First-principles data

Task: estimate the PBEsol+DMFT result for ordered Hf₁.₅Ti₀.₅CN in P6̄m2.
Answer: Sommerfeld coefficient 3.152 mJ/(mol K²)

Task: estimate the PBEsol+DMFT result for Ta₂V₂CN in P3m1.
Answer: Sommerfeld coefficient 8.124 mJ/(mol K²)

Task: estimate the PBEsol+DMFT result for Co₈Au in I4/mmm.
Answer: Sommerfeld coefficient 151.02 mJ/(mol K²)

Task: estimate the PBEsol+DMFT result for V₅Ge₃ in P6₃/mcm ((0001)-plane biaxial strain: +1.5%).
Answer: Sommerfeld coefficient 29.288 mJ/(mol K²)